Computed values

Within DFT-r2SCAN, AuAg3 (I4/mmm) is found to have a unit cell volume of 138.7 Å³ and a number of atoms in the cell of 8. Within DFT-PBE, KLaCr2O6 (P4/mmm, no. 123) is found to have a unit cell volume of 114.0 Å³, a number of formula units Z of 1 and a volume per atom of 11.40 Å³. LiMnFe2O4 (P-1, no. 2) was studied in r²SCAN+U, where its unit cell volume equals 79.76 Å³ and its number of formula units Z equals 1. Within optPBE-vdW, Hf2Sn3S10 (P-3m1, no. 164) is found to have a unit cell volume (15 atoms) of 357.1 Å³ and a volume per atom of 23.80 Å³. Within r²SCAN+rVV10, MgLu2TiO6 (P21/c, no. 14) is found to have a unit cell volume (20 atoms) of 216.8 Å³. Within DFT-PBEsol, Ba2LiAg3In3Ge (P-4m2, no. 115) is found to have a unit cell volume (Z = 1) of 252.4 Å³. Within r²SCAN+rVV10, CsTl2BiBr6 (R3, no. 146) is found to have a unit cell volume (hexagonal axes) of 1213 Å³ and a number of formula units Z of 3. In5AlSb6 (P3m1) was studied in optB88-vdW, where its unit cell volume (12 atoms) equals 428.9 Å³. SnO2 (P6222) was studied in DFT (LDA), where its unit cell volume (9 atoms) equals 199.7 Å³. platinum monosilicide (PtSi) (P213, no. 198) was studied in DFT-PBEsol, where its unit cell volume (Z = 4) equals 117.6 Å³ and its volume per atom equals 14.69 Å³. K3VO4 (I-42m) was studied in DFT-r2SCAN, where its unit cell volume equals 296.2 Å³ and its number of formula units Z equals 2. Within DFT (LDA), klockmannite cupric selenide is found to have a unit cell volume of 229.5 Å³, a number of formula units Z of 6 and a volume per atom of 19.13 Å³.